hybrid DFT (HSE06) predicts that Ba6ZrO8 in Fm-3m has a κ_lat (a axis, 300 K, HSE06 BTE) of 1.67 W m-1 K-1, a b-axis lattice thermal conductivity at room temperature (HSE06, phonon BTE) of 1.67 W m-1 K-1, a lattice thermal conductivity along the c axis at room temperature (BTE, HSE06) of 1.67 W m-1 K-1, a thermal-conductivity-weighted median phonon mean free path at room temperature from HSE06 BTE calculations of 5.0 nm, an isotopically pure mean κL at room temperature (HSE06, BTE) of 1.68 W m-1 K-1 and a 4ph share of the total scattering rate of heat-carrying phonons at room temperature (HSE06 phonon BTE) of 16.1 %.